formula	symmetry	case	experimental value	theory	remark	result
trigonal K3Na3Bi7Te14	P3m1, #156	-	-	r2SCAN+rVV10	-	E_f -0.61 eV atom⁻¹
orthorhombic La12GaSi5	Immm, #71	-	-	DFT (r2SCAN)	-	elastic constant C44 26.1 GPa; elastic constant C55 19.7 GPa; elastic constant C66 19.5 GPa
Ca4GdO(BO3)3	Cm	-	size of the birefringence = 0.033 (single crystal, at 1064 nm)	hybrid DFT (HSE06)	-	optical dielectric constant 2.92; optical refractive index 1.71; optical birefringence 0.034; reflectance in the transparent region below the gap 0.069; optical polarizability 21.0 Å³ per formula unit
monoclinic NbIn5Al	P2/m, #10	-	-	DFT (r2SCAN)	-	crystal density 7.03 g/cm³; cohesive energy of the solid 3.23 eV atom⁻¹; Fermi-level density of states 0.37 per eV per atom
orthorhombic Hg2ZnTeS2	Cmc21, #36	-	-	r2SCAN+rVV10	-	shear modulus of elasticity 18 GPa; Young's modulus E 49 GPa
TiCoNiIn	F-43m	-	-	DFT (r2SCAN)	-	real part of the dielectric function at 633 nm 3.4; imaginary part of the dielectric function at 633 nm 24
orthorhombic Ti2B3	Cmcm, #63	-	-	DFT-PBEsol	-	D(E) averaged from about 0.4 eV below to about 0.4 eV above EF 0.352 states/eV per atom
Ba3Sc4O9	R-3	-	-	hybrid DFT (HSE06)	-	computed band gap Eg 5.09 eV
Sr6IrPd	C2/m	-	-	r2SCAN+rVV10	-	real part of the dielectric function at 633 nm -5.0; imaginary part of the dielectric function at 633 nm 9.3
tetragonal strontium niobium oxynitride	I4cm, #108	-	-	DFT (r2SCAN)	-	hull distance 17 meV per atom; cohesive energy of the solid 6.28 eV atom⁻¹; crystal density 5.61 g/cm³
tetragonal GaTh5Se4	I4/m, #87	-	-	r2SCAN+rVV10	-	real part of the dielectric function at 633 nm -4.0; imaginary part of the dielectric function at 633 nm 9.1
rhombohedral Al6C3N2	R-3m, #166	-	-	DFT (r2SCAN)	-	r2SCAN BTE mean free path Λ50 at 50% thermal conductivity accumulation at 300 K 47.5 nm; τ_4ph⁻¹/τ_tot⁻¹ for heat-carrying modes (r2SCAN-BTE, T = 300 K) 3.3 %; r2SCAN isotope effect P = (κ_pure − κ_nat)/κ_nat on the lattice thermal conductivity at 300 K 0.11 %
hexagonal ScCu2Zn	P63/mmc, #194	-	-	DFT (r2SCAN)	-	compression modulus 110 GPa
tetragonal KSrNbVO6	I4122, #98	-	-	DFT (r2SCAN)	the magnetic order is undecided	largest atomic magnetic moment 0.99 μB; saturation magnetization 0.10 T; magnitude of the spin polarisation P at the Fermi energy 100 %; energy gain of the FM state over the most stable alternative spin configuration 4 meV per magnetic atom
tetragonal Sr2H2Po	I4/mmm, #139	-	-	DFT (r2SCAN)	-	nearest-neighbour bond length d(Sr–H) 2.50 Å; nearest-neighbour bond length d(Sr–Po) 3.58 Å
orthorhombic lead tetraborate	Pmn21, #31	oxygen-site carbon, Wyckoff position 4b at (0.22, 0.87, 0.32)	-	r2SCAN with HSE06 band edges	further charges may be stable	number of singly occupied orbitals in the +4 charge state 0.00; number of singly occupied orbitals in the +2 charge state 0.00; number of singly occupied orbitals in the 0 charge state 0.00; number of singly occupied orbitals in the -1 charge state 1; number of singly occupied orbitals in the -2 charge state 0.00
tetragonal CaTiPt2Zn	I-4m2, #119	-	-	DFT (r2SCAN)	-	Drude plasma energy ħΩ_p 3.15 eV; square root of the mean-square Fermi velocity 2.98 ×10⁵ m/s; product of resistivity and mean free path 16.5 ×10⁻¹⁶ Ω m²; smallest principal plasma frequency 2.89 eV; maximum plasma frequency 3.27 eV; ρ × λ (best axis) 15.7 ×10⁻¹⁶ Ω m²
monoclinic potassium dihydrogen phosphate	Cc, #9	-	-	DFT (r2SCAN)	-	nearest-neighbour bond length d(H–O) 1.02 Å; nearest-neighbour bond length d(P–O) 1.51 Å; nearest-neighbour bond length d(K–O) 2.71 Å
tetragonal Ba2Pd4CuSn3	P-4m2, #115	-	-	DFT (r2SCAN)	-	electric field gradient (EFG) Vzz at barium nuclei 2.14 ×10²¹ V/m²; η of the EFG at Ba 0.95; Ba NQCC (absolute value) 12.2 MHz; highest NQR transition frequency for Ba 6.97 MHz; electric field gradient (EFG) Vzz at copper nuclei 2.10 ×10²¹ V/m²; η of the EFG at Cu 0.00
cubic nickel germanide	P213, #198	-	-	PBEsol+DMFT	-	largest long-lived d-shell local moment in the paramagnetic state 0.041 μB; largest instantaneous d-shell moment m_inst 0.973 μB; quasi-particle mass in units of the bare band mass 1.187
trigonal Ag2FeAlO4	P-3m1, #164	calculated at 600 K	-	r2SCAN+U	-	median free path of the heat carriers 17 nm; median speed of heat-carrying phonons 3.9 km/s; median phonon scattering time for heat-carrying modes 4.6 ps
monoclinic Li2Cr2O7·2H2O	Cc, #9	-	-	DFT (r2SCAN)	-	average Bader volume of Li 3.4 Å3; average Bader volume of Cr 7.3 Å3; average Bader volume of O 18.7 Å3; average Bader volume of H 1.9 Å3
orthorhombic PdP2O6	Pmna, #53	-	-	DFT (r2SCAN)	-	shear modulus of elasticity 19.6 GPa; Young's modulus E 49.7 GPa; Poisson ratio (ν) 0.27; crystal density 3.59 g/cm³; K 27.8 GPa; universal anisotropy 3.7
tetragonal Cu4PtAl5	P4/mmm, #123	-	-	hybrid DFT (HSE06)	without LO-TO splitting	top zone-centre optical mode 365 cm^-1
orthorhombic BaAg2SnS4	I222, #23	uniaxially strained by -1.2% along [010]	-	B1WC	-	computed Eg (direct) 2.155 eV
orthorhombic CaLaSn2	Amm2, #38	-	-	DFT (r2SCAN)	-	imaginary part of the interband dielectric function at 0.5 eV 23; imaginary part of the interband dielectric function at 0.75 eV 25; imaginary part of the interband dielectric function at 1 eV 28; imaginary part of the interband dielectric function at 1.25 eV 9.3; imaginary part of the interband dielectric function at 1.5 eV 10; imaginary part of the interband dielectric function at 2 eV 15
Fe4Ni5	P4/mmm	-	-	DFT (r2SCAN)	-	shear modulus of elasticity 90 GPa; Young's modulus E 234 GPa
rhombohedral ScFBrI	R3m, #160	-	-	BEEF-vdW	-	lowest optical-branch frequency at the BZ center (negative for an imaginary mode) 70.33 cm^-1
double perovskite Sr2NiTeO6(20-1) slab	C2/m, #12	outermost layer a half-occupied layer of Ni, subsurface SrO2	-	r2SCAN+U	-	energy of the lowest unoccupied surface state below the CBM 0.20 eV; half the trace of the surface stress tensor (tensile positive) -1.0 N/m
Pnma GdScO3(100) on Pnma NaMgF3(001)	-	-	-	r2SCAN+rVV10	-	work of separation 2.19 J m-2; shortest interatomic distance across the interface 1.99 Å; interface dipole potential 0.52 eV
cubic Sc3GaN	Pm-3m, #221	-	-	DFT-PBEsol	-	E_f -1.26 eV atom⁻¹
trigonal Cr2RhTe6	P-31m, #162	-	-	r2SCAN+rVV10	-	compression modulus 42 GPa